{"compound": "EuNaS2", "space_group": "R-3m", "method": "r²SCAN", "R at λ = 450 nm [%]": 13, "R at λ = 550 nm [%]": 10, "R at λ = 633 nm [%]": 14, "R at λ = 650 nm [%]": 15}
{"compound": "PdNi6Fe", "space_group": "P-6m2", "method": "r²SCAN", "R at λ = 450 nm [%]": 65, "R at λ = 550 nm [%]": 67, "R at λ = 633 nm [%]": 67, "R at λ = 650 nm [%]": 67}
{"compound": "Sn4As3Se", "space_group": "C2/m", "method": "r2SCAN+rVV10", "R at λ = 450 nm [%]": 69, "R at λ = 550 nm [%]": 72, "R at λ = 633 nm [%]": 65, "R at λ = 650 nm [%]": 63}
{"compound": "RhZrSc2", "space_group": "P4/mmm", "method": "r²SCAN", "R at λ = 450 nm [%]": 52, "R at λ = 550 nm [%]": 54, "R at λ = 633 nm [%]": 54, "R at λ = 650 nm [%]": 53}
{"compound": "MoRhP", "space_group": "P-62m", "method": "r²SCAN", "R at λ = 450 nm [%]": 49, "R at λ = 550 nm [%]": 47, "R at λ = 633 nm [%]": 58, "R at λ = 650 nm [%]": 60}
{"compound": "W3Ta2Ti", "space_group": "P4/mmm", "method": "r²SCAN", "R at λ = 450 nm [%]": 48, "R at λ = 550 nm [%]": 46, "R at λ = 633 nm [%]": 50, "R at λ = 650 nm [%]": 52}
{"compound": "Ti2NbRh", "space_group": "P4/mmm", "method": "r²SCAN", "R at λ = 450 nm [%]": 49, "R at λ = 550 nm [%]": 56, "R at λ = 633 nm [%]": 61, "R at λ = 650 nm [%]": 62}
{"compound": "Y8As3TeSe4", "space_group": "R-3m", "method": "r2SCAN+rVV10", "R at λ = 450 nm [%]": 22, "R at λ = 550 nm [%]": 15, "R at λ = 633 nm [%]": 11, "R at λ = 650 nm [%]": 16}
{"compound": "ZnPd5Zr", "space_group": "P4/mmm", "method": "r²SCAN", "R at λ = 450 nm [%]": 67, "R at λ = 550 nm [%]": 58, "R at λ = 633 nm [%]": 49, "R at λ = 650 nm [%]": 48}
{"compound": "Sn3Y10As3", "space_group": "P-62m", "method": "r²SCAN", "R at λ = 450 nm [%]": 42, "R at λ = 550 nm [%]": 43, "R at λ = 633 nm [%]": 45, "R at λ = 650 nm [%]": 45}
{"compound": "ZrOsP", "space_group": "P-62m", "method": "r²SCAN", "R at λ = 450 nm [%]": 51, "R at λ = 550 nm [%]": 50, "R at λ = 633 nm [%]": 49, "R at λ = 650 nm [%]": 49}
{"compound": "Ga3Au2Sc3", "space_group": "P-62m", "method": "r²SCAN", "R at λ = 450 nm [%]": 46, "R at λ = 550 nm [%]": 53, "R at λ = 633 nm [%]": 59, "R at λ = 650 nm [%]": 61}
{"compound": "GaIr2Ca2Ge3", "space_group": "Cm", "method": "r²SCAN", "R at λ = 450 nm [%]": 41, "R at λ = 550 nm [%]": 47, "R at λ = 633 nm [%]": 49, "R at λ = 650 nm [%]": 50}
{"compound": "Ca2Zn3GaAl4", "space_group": "P-4m2", "method": "r²SCAN", "R at λ = 450 nm [%]": 59, "R at λ = 550 nm [%]": 58, "R at λ = 633 nm [%]": 56, "R at λ = 650 nm [%]": 56}
{"compound": "AuAgCu4", "space_group": "F-43m", "method": "r²SCAN", "R at λ = 450 nm [%]": 61, "R at λ = 550 nm [%]": 67, "R at λ = 633 nm [%]": 63, "R at λ = 650 nm [%]": 64}
{"compound": "AlInPd4La2", "space_group": "P-3m1", "method": "r²SCAN", "R at λ = 450 nm [%]": 37, "R at λ = 550 nm [%]": 36, "R at λ = 633 nm [%]": 52, "R at λ = 650 nm [%]": 55}
{"compound": "Mg2PdSi2", "space_group": "P4/mbm", "method": "r²SCAN", "R at λ = 450 nm [%]": 53, "R at λ = 550 nm [%]": 52, "R at λ = 633 nm [%]": 50, "R at λ = 650 nm [%]": 50}
{"compound": "PtPd3Ba8", "space_group": "R-3m", "method": "r2SCAN+rVV10", "R at λ = 450 nm [%]": 33, "R at λ = 550 nm [%]": 46, "R at λ = 633 nm [%]": 44, "R at λ = 650 nm [%]": 44}
{"compound": "Ga4InPd3Ca2", "space_group": "P-4m2", "method": "r²SCAN", "R at λ = 450 nm [%]": 56, "R at λ = 550 nm [%]": 62, "R at λ = 633 nm [%]": 75, "R at λ = 650 nm [%]": 76}
{"compound": "Pt3PdBa2Sb4", "space_group": "P-4m2", "method": "r²SCAN", "R at λ = 450 nm [%]": 37, "R at λ = 550 nm [%]": 40, "R at λ = 633 nm [%]": 48, "R at λ = 650 nm [%]": 50}
{"compound": "Pd6Y2P3", "space_group": "P-62m", "method": "r²SCAN", "R at λ = 450 nm [%]": 54, "R at λ = 550 nm [%]": 52, "R at λ = 633 nm [%]": 54, "R at λ = 650 nm [%]": 54}
{"compound": "ZnRu2Cr", "space_group": "P4/mmm", "method": "r²SCAN", "R at λ = 450 nm [%]": 63, "R at λ = 550 nm [%]": 61, "R at λ = 633 nm [%]": 66, "R at λ = 650 nm [%]": 66}